First-principles data

1. ScHfIrPd (No. 216): PBEsol+DMFT Sommerfeld constant 5.468 mJ/(mol K²)
2. Sc3GaO (No. 63): r²SCAN distance to the convex hull 0.0 meV atom⁻¹, cohesive energy of the solid 5.20 eV per atom, density of states at the Fermi level 0.63 per eV per atom, γ_band 7.50 mJ/(mol K²), ρ 4.40 g/cc
3. MnTa2S6 (C2/m), sheet, 2 layers: PBEsol+DMFT Sommerfeld constant 22.680 mJ/(mol K²)
4. ScAs (P63/mmc): r²SCAN distance to the convex hull 83 meV atom⁻¹, cohesive energy of the solid 4.96 eV per atom, density of states at the Fermi level 0.12 per eV per atom, γ_band 0.56 mJ/(mol K²), ρ 4.71 g/cc [observed: ScAs (Fm-3m): cohesive energy = 945 kJ/mol (heats of formation)]